We ran r2SCAN on AmPa2O7 (#166) and found that its unit-cell volume (hexagonal axes) is 403.2 Å³ and its number of atoms in the cell is 30.
When W (Im-3m) is calculated with PBE+SOC, the cell volume V is 32.44 Å³ and the number of atoms in the cell is 2.
When SbAl7P2As6 (#6) is calculated with PET-OMAD-S (machine-learned potential), the cell volume (16 atoms) is 368.8 Å³.
We ran PBEsol on B2CS (#122) and found that its unit cell volume (Z = 4) is 139.3 Å³.